First-principles data

SSeW (P-6m2, hexagonal) was studied in GFN1-xTB (tight binding) (remark: doubtful: it relaxed to a cell whose proportions differ from the given one's by over 8%), where its atomic volume equals 17.9 A^3/atom.